DFT results

Gd$_4$BiSbS$_4$ (P4/mmm, tetragonal) by HSE06 (remark: another spin order may be lower) → magnetic moment 27.90 μB/formula unit
Li3YN2 (Ia-3) by HSE06 → total magnetic moment 0.00 μB per formula unit
BaHgSe$_2$ (Pnma, orthorhombic) by r2SCAN → magnetic moment 0.00 μB per formula unit
CoNiIn$_2$ (P4/mmm, tetragonal) by r2SCAN (remark: another spin order may be lower) → magnetic moment per formula unit 1.25 μB
MnV$_2$F$_6$ (P4$_2$/mnm, tetragonal) by r2SCAN+U → magnetic moment per formula unit 1.00 μB
LiLa$_2$Lu$_5$Pd$_4$ (P4/mmm, tetragonal) by r2SCAN → magnetic moment per formula unit 0.00 μB
BiNi$_2$GaO$_6$ (R3, rhombohedral) by HSE06 (remark: other calculations of this phase find no net moment) → magnetic moment 2.0 μB per formula unit
Heusler Co$_2$ZrSn by PBE → net magnetic moment per formula unit 2.0 μB